DFT results

When cubic Sr2ZrSnO6 [Fm-3m, cubic] is calculated with r2SCAN+rVV10, the volume of the unit cell is 549.7 Å³ and the number of formula units Z is 4.

We ran r2SCAN+rVV10 on PtWSe3 [P3] and found that its volume of the unit cell (60 atoms) is 1262 Å³.

We ran r2SCAN-L on orthorhombic MgHg3Se3Te [Amm2, orthorhombic] and found that its volume of the unit cell is 491.7 Å³, its number of formula units Z is 2 and its volume per atom is 30.73 Å³.

When tetragonal BaSrO4 [I422, tetragonal] is calculated with DFT (PBEsol), the volume of the unit cell is 178.3 Å³ and the number of formula units Z is 2.